DFT results

r2SCAN+U on a learned potential's paths run on wolframite NiWO4, Ni vacancy diffusion, ion charge: 2, path: the easiest that leads in all three directions finished: activation energy for migration in all three dimensions = 2.66 eV
r2SCAN run on La3Pd2Si2N3 (I4/mmm) finished: minimum Si–N interatomic distance = 1.74 Å, minimum Pd–Si interatomic distance = 2.41 Å, minimum La–N interatomic distance = 2.46 Å
r2SCAN + spin-orbit coupling run on Sc(NH3)Cl3 (P-1), mobile electrons (remark: The electrons are so heavy that they may hop rather than move in bands, which the calculation assumes) finished: Seebeck coefficient at 600 K and a carrier concentration of 1e+18 cm⁻³ = -772 μV/K, Seebeck coefficient at 600 K and a carrier concentration of 1e+19 cm⁻³ = -573 μV/K, Seebeck coefficient at 600 K and a carrier concentration of 1e+20 cm⁻³ = -375 μV/K, Seebeck coefficient at 600 K and a carrier concentration of 1e+21 cm⁻³ = -176 μV/K
r2SCAN run on MgHf2Pd3 (P-3m1) finished: unscreened Drude plasma energy = 4.16 eV, smallest eigenvalue of the unscreened plasma frequency tensor = 4.05 eV, first (lowest) plasmon energy = 12.29 eV, LSPR quality factor −ε′/ε″ (λ = 633 nm) = 0.57, solar absorptance at zero transmittance = 38 %, luminous transmittance of a 10 nm thick film = 51 %
PET-OMAD-S (machine-learned potential) run on Ag2MgSnSTe3 (Cc) finished: frequency of the lowest Γ-point optical mode (negative values denote imaginary frequencies) = 19.01 cm⁻¹
r2SCAN run on BaSrSi (Pnma) finished: mean Bader charge on barium atoms = 1.05 e, mean Bader charge on strontium atoms = 1.28 e, mean Bader charge on silicon atoms = -2.33 e
r2SCAN+rVV10 run on CsPrSiTe4 (P21/m) (remark: 4f levels left out) finished: formation energy relative to the convex hull = 0.0 meV atom⁻¹, ρ = 5.12 g/cm³, DFT+SOC formation energy = -1.030 eV per atom
vdW-DF-cx run on VSe5 (Cmcm), no spin (remark: doubtful: it includes the strain energy of another functional's geometry) finished: energy relative to the solution obtained from ferromagnetic initial spins = 82.70 meV per V atom
r2SCAN run on TaCo5 (Cmmm), (100) surface, 3.6 Å film finished: density of electronic states g(E) within roughly 0.2 eV on either side of the Fermi level = 0.867 states/eV per atom, largest single-site spin moment (m_max) = 1.890 Bohr magnetons
r2SCAN run on Li3CuHf2Se6 (C2/m) finished: energy separation between the two highest valence bands = 0.37 eV
vdW-DF-C09 run on BaMgPF (P4/nmm) finished: mean atomic volume = 21.8 Å3/atom
r2SCAN run on B8O (Pm), at 300 K finished: median heat-carrier MFP = 420 nm, median velocity of the phonons responsible for heat conduction = 8.1 km s⁻¹, median relaxation time of heat-carrying phonons = 39 ps
r2SCAN run on GeSi3 (P-4m2) finished: Ge 4s orbital occupancy per atom = 1.3, Ge 4s-band center vs. VBM (occupied states) = -9.38 eV, Ge 4p orbital occupancy per atom = 2.8, Ge 4p-band center vs. VBM (occupied states) = -3.62 eV, Si 3p orbital occupancy per atom = 2.8, Si 3p-band center vs. VBM (occupied states) = -3.76 eV
r2SCAN run on Sc2HfTiP4 (P2/m) finished: modulus of rigidity (G) = 80.1 GPa, Young's modulus E = 197 GPa, Poisson's ratio ν = 0.23, ρ = 5.18 g/cm³, bulk modulus −V(∂P/∂V) = 122 GPa, universal anisotropy = 0.63
r2SCAN run on Co2ZrGe (Fm-3m) finished: Re(ε) at 633 nm = 28, ε2 at 633 nm = 12
r2SCAN run on SrMgGe2 (Pnma) finished: mean Bader charge on strontium atoms = 1.34 e, mean Bader charge on magnesium atoms = 1.51 e, mean Bader charge on germanium atoms = -1.43 e